First-principles data

Task: estimate the PET-OMat-S (machine-learned potential) result for V2CSn MAX phase (remark: without LO-TO splitting).
Answer: maximum zone-center phonon frequency (no LO-TO splitting) 638 cm-1